{"compound": "tetragonal Th5SbTe4", "space_group": "P4/mmm, #123", "method": "r2SCAN+rVV10, harmonic", "maximum phonon energy ħω_max (r²SCAN) [cm^-1]": 142, "harmonic vibrational entropy at 298 K from r2SCAN [J/(mol K)]": 441, "wavenumber of the largest imaginary mode at the r²SCAN level (written as negative, 0 if absent) [cm^-1]": 0, "r2SCAN rms vibrational amplitude of Te per Cartesian direction at 0 K [Å]": 0.0358, "Te phonon band center from r2SCAN [cm^-1]": 109, "average force constant of the Te atoms from the r2SCAN meta-GGA [N/m]": 92}
{"compound": "tetragonal Y5SbTe4", "space_group": "I4/mmm, #139", "method": "r2SCAN+rVV10, harmonic", "maximum phonon energy ħω_max (r²SCAN) [cm^-1]": 200, "harmonic vibrational entropy at 298 K from r2SCAN [J/(mol K)]": 423, "wavenumber of the largest imaginary mode at the r²SCAN level (written as negative, 0 if absent) [cm^-1]": 0, "r2SCAN rms vibrational amplitude of Te per Cartesian direction at 0 K [Å]": 0.0392, "Te phonon band center from r2SCAN [cm^-1]": 108, "average force constant of the Te atoms from the r2SCAN meta-GGA [N/m]": 102}